Simulation summary

* Tm4Ni2InGe4 (C2/m): r2SCAN interband contribution to ε2 at 3 eV 15, interband contribution to ε2 at 5 eV 9.5
* P-3m1 SrMg2Bi2 (10-11) on a Fm-3m AgCl (110) substrate: r2SCAN+rVV10 work of separation W_sep 1.10 J m⁻², shortest interfacial contact distance 2.43 Å, interfacial dipole energy -1.01 eV
* Cu2MgSiSe2S2 (C2): HSE06 highest principal lattice thermal conductivity at 300 K from the Peierls–Boltzmann equation with the HSE06 hybrid functional 4.49 W m-1 K-1
* ordered FeGa0.5Al0.5(011) surface (Pmmm): r2SCAN (remark: on the first side of (011), next to Al and Fe) r2SCAN dissociative adsorption energy of H2O (adjacent fragments) -1.22 eV